r²SCAN+rVV10 run on (HfO2)0.947(La2O3)0.026(Ta2O5)0.026 glass (remark: a learned potential made the glass) finished: density = 9.07 g/cm³
DFT-r2SCAN run on tetragonal WAl2 intermetallic (No. 139) finished: density = 8.680 g/cm³, mean distance to the nearest neighbour = 2.682 Å, lattice constant a = 3.219 Å, lattice constant c = 8.783 Å, mean distance from the W site to its 14 nearest neighbours = 2.877 Å
DFT-r2SCAN run on orthorhombic Ti3Zn2In2 intermetallic (No. 65) finished: electrons per atom (filled shells, Ti 3d) = 3.0, band centre from the Fermi level (filled shells, Ti 3d) = -1.48 eV, electrons per atom (filled shells, Zn 3d) = 9.9, band centre from the Fermi level (filled shells, Zn 3d) = -7.44 eV, electrons per atom (filled shells, In 5s) = 1.1, band centre from the Fermi level (filled shells, In 5s) = -6.43 eV
DFT-r2SCAN run on monoclinic strontium ruthenium oxide Sr7Ru4O19(001) (No. 12), terminated by Sr over O finished: outer atoms move out from slab middle (Sr) = -0.27 Å
r²SCAN with HSE06 band edges run on triclinic hafnium titanium oxide HfTi3O8 (No. 2), F dopant on an O site (FO), 2i, frac. coords. 0.42 0.63 0.65, growth conditions minimizing the defect's E_form (remark: further charges may be stable) finished: formation energy with Fermi level in mid gap = -1.19 eV
DFT-r2SCAN run on hexagonal PrFeCo4 intermetallic (No. 187) finished: bulk modulus = 135 GPa
DFT-HSE06 run on Cu2O (Pn-3m), Mg on Cu's site next to Mg on Cu's site (remark: the host may rearrange around Mg_Cu–Mg_Cu(0); shallow levels aren't counted) finished: lowest stable charge = 0 e
DFT-r2SCAN run on monoclinic lithium praseodymium oxide LiPrO2 (No. 14), T/K = 300 finished: frequency below which heat is carried (50%) = 53 cm-1, frequency below which heat is carried (90%) = 291 cm-1
r²SCAN+rVV10 run on triclinic C8H10BaN4O8 (No. 2) finished: energy above hull = 69 meV/atom, cohesive energy = 5.06 eV/atom, density = 2.40 g/cm³
r²SCAN+D3(BJ) run on tetragonal zirconium telluride ZrTe (No. 129), under biaxial strain of -2.4% in the (001) plane finished: lowest optical phonon at the zone centre (negative if imaginary) = 75.24 cm⁻¹
r²SCAN+rVV10 run on RbGdTe4 (P4/nbm) finished: gap slope with pressure = -21.7 meV/GPa, calculated gap slope with log volume = 0.62 eV, calculated least direct gap slope with log volume = 1.28 eV, log moment slope with log volume = 0.01, hydrostatic bulk modulus = 28.5 GPa
DFT-r2SCAN run on orthorhombic barium yttrium silicide BaYSi2 (No. 63) finished: field gradient Vzz (Si) = 2.34 ×10²¹ V/m², field gradient's asymmetry (Si) = 0.66
r²SCAN with HSE06 band edges run on PdSe (P42/mbc), interstitial Se (remark: further charges may be stable) finished: transition level above valence band (+4/+3) = 0.10 eV, transition level below conduction band (+4/+3) = 0.81 eV, transition level above valence band (+3/+2) = 0.36 eV, transition level below conduction band (+3/+2) = 0.56 eV, transition level above valence band (+2/+1) = 0.65 eV, transition level below conduction band (+2/+1) = 0.27 eV
r²SCAN with HSE06 band edges run on hexagonal Al5C3N (No. 186), Al-site vacancy (VAl), 2b site (1/3, 2/3, 0.89), under the growth conditions most favorable for the defect (remark: further charges may be stable) finished: formation energy with Fermi level in mid gap = 2.61 eV
r²SCAN+rVV10 run on rhombohedral rubidium potassium cadmium arsenide Rb2K2CdAs2 (No. 166) finished: electron mass (in the ab plane) = 0.29 m_e, electron mass (along c) = 0.22 m_e
r²SCAN+rVV10 run on monoclinic lithium tin bromide Li2Sn3Br8 (No. 12) finished: nearest neighbours (Li–Br) = 2.51 Å, nearest neighbours (Sn–Br) = 2.89 Å